Computed values

Ca2ZnGa3 (space group Fmmm) by r2SCAN -> density of states at the Fermi level 0.33 per eV per atom
Mg3SeS2 (space group Immm), vacancy on the sulfur sublattice by HSE06 (remark: further charges may be stable) -> trap level E_t − E_v (2+/+) 1.90 eV, trap depth E_c − E_t (2+/+) 1.33 eV, trap level E_t − E_v (+/0) 2.25 eV, trap depth E_c − E_t (+/0) 0.97 eV
V3RhIr2 (space group P4/mmm) by r2SCAN+SOC -> total spin magnetisation (μ₀M_spin) 0.26 T
Zr3InS (space group C2/m) by r2SCAN -> real part of the dielectric function at 633 nm 2.6, ε_2 at 633 nm 20
silicon boron calcium oxynitride glass (B/(Si+B+Ca) = 0.23, Ca/(Si+B+Ca) = 0.07, N/(N+O) = 0.19) by r2SCAN+rVV10 (remark: a learned potential made the glass; the cells have voids) -> harmonic phonon specific heat at 500 K 0.999 J/(g K), harmonic phonon specific heat at 600 K 1.07 J/(g K)
NiPt2Au (space group R-3m) by r2SCAN+SOC -> magnetocrystalline anisotropy constant 3.25 MJ/m³, anisotropy energy E_ani 1.2 meV per magnetic atom, magnetocrystalline anisotropy field μ₀H_A 26 T, magnetic hardness parameter √(K/(μ₀M_s²)) 6.36, theoretical maximum energy product 20 kJ/m³, total spin magnetisation (μ₀M_spin) 0.32 T
cubic cesium tin bromide, CB electrons by HSE06+SOC -> peak relaxation-time-normalized power factor at 300 K with S at least 100 μV K⁻¹ in absolute value 1.1 ×10¹⁰ W/(m K² s), peak relaxation-time-normalized power factor at 600 K with S at least 100 μV K⁻¹ in absolute value 8.5 ×10¹⁰ W/(m K² s)
CdSc2O (space group R3m) by PBEsol -> DOS near E_F (about ±0.2 eV) 0.643 states/eV per atom, ⟨v_F⟩ 2.647 10⁵ m/s, orientationally averaged unscreened plasma frequency 3.193 eV, ω_p (basal plane) 3.730 eV, c-axis Drude plasma frequency 1.663 eV, direction-averaged resistivity scaling figure of merit (ρ_0λ) 17.04 10⁻¹⁶ Ω m²
Ti2TaMo2 (space group R-3m), (01-15) surface by r2SCAN -> specific surface energy 2.5 J/m2
B1 cadmium selenide, (311)-oriented surface, terminated by a half layer of Se, with Cd beneath by r2SCAN -> specific surface energy 0.4 J/m2
C12H24Br8Fe3N24 (space group P-3) by r2SCAN+rVV10 -> heat of formation -0.1 eV atom⁻¹
SrAgBiTe3 (space group P21/m) by r2SCAN+rVV10 shifted to the HSE06 gap -> refractive index at 589 nm in a direction 11° from the a axis 4.37, refractive index (589 nm, 23° from c) 4.46, refractive index along the b axis at 589 nm 4.93